First-principles data

compound, symmetry, theory, remark, result
Hg2Al4Po3Te5, Pm, r2SCAN+rVV10, -, unit-cell volume (14 atoms) 464.4 Å³
Sn3Si2CGe4, C2, DFT-r2SCAN, -, unit-cell volume (Z = 2) 446.3 Å³; volume per atom 22.32 Å³
Cs6MoP4, P63mc, r2SCAN+rVV10, -, unit-cell volume 851.2 Å³; number of formula units Z 2
defect stannite HgIn2Te4, -, revTPSS, -, unit-cell volume (Z = 2) 494.8 Å³; volume per atom 35.34 Å³
Fe3Pd13, "Amm2, no. 38", DFT-r2SCAN, -, unit-cell volume (Z = 2) 465.9 Å³
InGa3Se4, "R3m, no. 160", HSE06+D3, -, unit-cell volume (hexagonal axes) 632.4 Å³; number of formula units Z 3
MnCuSn, "P4/nmm, no. 129", DFT-r2SCAN, -, unit-cell volume (6 atoms) 105.0 Å³; volume per atom 17.50 Å³
Eu2GeO4, "P2_1, no. 4", DFT-r2SCAN, -, unit-cell volume (Z = 2) 220.9 Å³
RbHgI3, "Ama2, no. 40", r2SCAN+rVV10, -, unit-cell volume 905.6 Å³; number of atoms in the cell 20
Fe6AlGaSi4, "P6/mmm, no. 191", DFT-PBEsol, -, unit-cell volume (12 atoms) 156.5 Å³
Ru15InB24, "P3m1, no. 156", DFT-r2SCAN, -, unit-cell volume 382.0 Å³; number of formula units Z 1
La2O2Te, "I4/mmm, no. 139", PBE0, -, unit-cell volume (10 atoms) 223.0 Å³
luzonite-type In3GaAs4, "P-43m, no. 215", r2SCAN+rVV10, -, unit-cell volume 213.4 Å³; number of formula units Z 1
TaNbMn, "Ima2, no. 46", r2SCAN+rVV10, -, unit-cell volume 188.9 Å³; number of atoms in the cell 12
SiC3, "Cm, no. 8", GFN1-xTB (tight binding), -, unit-cell volume 137.4 Å³; number of atoms in the cell 16
Na2HgBi, Cmcm, BEEF-vdW, doubtful: it relaxed to a cell whose proportions differ from the given one's by over 8%, unit-cell volume (16 atoms) 492.4 Å³